Calculated properties

Formula; Space group; Method; Raman shift Δν̃ of the most intense peak [cm-1]; Integrated intensity of the strongest Raman line as a percentage of the total; Absolute Raman scattering efficiency of the strongest line [×10⁻⁹ per cm per sr]; Total Raman scattering efficiency [×10⁻⁹ per cm per sr]; Average high-frequency dielectric constant ε∞
Hf7TiO16; P1; DFT-r2SCAN; 150; 6; 66; 1100; 4.94
Na2O7Ti3; No. 11; DFT-r2SCAN; 842; 15; 280; 1900; 4.18
Ca4Ti3O10; Pbca; DFT-r2SCAN; 133; 16; 330; 2100; 5.07